SrLaPt2Ga2 (P-3m1) | r2SCAN meta-GGA | states at the Fermi level: 0.58 per eV per atom